Computed values

* rubidium silver europium fluoride (Rb2AgEuF6) [#2]: DFT-r2SCAN Eu–F nearest-neighbor distance 2.23 angstrom, Ag–F nearest-neighbor distance 2.40 angstrom, Rb–F nearest-neighbor distance 2.81 angstrom
* Mg10Si3O14(OH)4 [#58]: DFT-r2SCAN H–O nearest-neighbor distance 0.97 angstrom, Si–O nearest-neighbor distance 1.65 angstrom, Mg–O nearest-neighbor distance 1.97 angstrom
* Ag4TiS5 [I4]: DFT-r2SCAN Ti–S nearest-neighbor distance 2.28 angstrom, Ag–S nearest-neighbor distance 2.54 angstrom
* copper gold iodide (CuAuI2) [#6]: r2SCAN+rVV10 Cu–I nearest-neighbor distance 2.58 angstrom, Cu–Au nearest-neighbor distance 2.66 angstrom